Computed values

1. CaZrAs₂O₈ (I4̄m2): HSE06 cell volume V 296.4 Å³, number of formula units Z 2, volume per atom 12.35 Å³